With r2SCAN+rVV10, we obtain for Sr3PN in Pm-3m (remark: without LO-TO splitting) a highest zone-center phonon of 293 cm-1.